Ga2SbAs [Cm] (Cm order with 54% unlike pairs) was studied in GGA-PBEsol, where its energy relative to the P3m1 order equals -5.721 meV/atom.